{"formula": "orthorhombic Hg2SSe", "sg": "Pmn2_1", "xc": "PET-OMat-S (machine-learned potential)", "unit cell volume [Å³]": 230.7, "number of formula units Z": 2}
{"formula": "rhombohedral Al5N2As2Sb", "sg": "R3m", "xc": "PBEsol", "unit cell volume (hexagonal axes, Z = 3) [Å³]": 543.9}
{"formula": "RuPb", "sg": "Pm-3m", "xc": "r2SCAN-L", "unit cell volume [Å³]": 37.13, "number of formula units Z": 1, "volume per atom [Å³]": 18.56}
{"formula": "Ba2CoSbO6", "sg": "P4/mmm", "xc": "r2SCAN", "unit cell volume [Å³]": 133.0, "number of atoms in the cell": 10, "volume per atom [Å³]": 13.30}
{"formula": "cubic ScHO", "sg": "F-43m", "xc": "r2SCAN+D4", "unit cell volume (12 atoms) [Å³]": 116.2}
{"formula": "Ir", "xc": "SevenNet-0 (machine-learned potential)", "unit cell volume [Å³]": 58.32, "number of atoms in the cell": 4, "volume per atom [Å³]": 14.58}
{"formula": "Si", "xc": "OFR2", "unit cell volume [Å³]": 160.0, "number of atoms in the cell": 8}
{"formula": "orthorhombic CaIrNi", "sg": "Imma", "xc": "BLYP", "unit cell volume (12 atoms) [Å³]": 209.9, "volume per atom [Å³]": 17.49}
{"formula": "AgCd2AlS4", "sg": "I-42m", "xc": "HSE06", "unit cell volume (Z = 2) [Å³]": 374.6}
{"formula": "tetragonal FeO2", "sg": "I-42d", "xc": "r2SCAN+U", "unit cell volume [Å³]": 176.4, "number of formula units Z": 4}
{"formula": "rhombohedral GaAl6Sb7", "sg": "R3m", "xc": "MACE-MPA-0+D3(BJ) (machine-learned potential)", "unit cell volume (hexagonal axes, Z = 3) [Å³]": 1214, "volume per atom [Å³]": 28.90}
{"formula": "cubic Sc3AlN4", "sg": "Pm-3m", "xc": "PET-OMAD-S (machine-learned potential)", "unit cell volume [Å³]": 84.43, "number of formula units Z": 1}
{"formula": "monoclinic Lu6Y6Ni2CuGa3Ge6", "sg": "Pm", "xc": "r2SCAN", "unit cell volume (Z = 1) [Å³]": 526.8}
{"formula": "monoclinic CsBrCl", "sg": "C2/m", "xc": "r2SCAN", "unit cell volume (Z = 4) [Å³]": 502.9}
{"formula": "trigonal Li14Cu2O9", "sg": "P-3", "xc": "r2SCAN", "unit cell volume (25 atoms) [Å³]": 223.3}
{"formula": "hexagonal PdAs", "sg": "P6_3/mmc", "xc": "r2SCAN+rVV10", "unit cell volume [Å³]": 68.92, "number of formula units Z": 2}
{"formula": "rhombohedral RbZr2(PO4)3", "sg": "R-3c", "xc": "r2SCAN", "unit cell volume (hexagonal axes, Z = 6) [Å³]": 1610}
{"formula": "trigonal Mg4Sn2S3Te3", "sg": "P3m1", "xc": "r2SCAN", "unit cell volume (12 atoms) [Å³]": 287.7}
{"formula": "Na4Zn3Ni9O16", "sg": "P-1", "xc": "r2SCAN", "unit cell volume (Z = 1) [Å³]": 301.8}
{"formula": "monoclinic Re4SSe5Te2", "sg": "Pm", "xc": "PBE+D3(BJ)", "unit cell volume [Å³]": 247.0, "number of atoms in the cell": 12}
{"formula": "Pb4FeRuTa2O12", "sg": "I4/mmm", "xc": "r2SCAN", "unit cell volume (Z = 2) [Å³]": 515.6}
{"formula": "trigonal SnMn2F6", "sg": "P-31m", "xc": "r2SCAN", "unit cell volume [Å³]": 134.6, "number of atoms in the cell": 9, "volume per atom [Å³]": 14.95}
{"formula": "BaLa2In2S7", "sg": "Pbam", "xc": "vdW-DF3-opt2", "unit cell volume (Z = 2) [Å³]": 580.6}
{"formula": "orthorhombic SeOF2", "sg": "Pca2_1", "xc": "r2SCAN+rVV10", "unit cell volume [Å³]": 245.8, "number of atoms in the cell": 16, "volume per atom [Å³]": 15.36}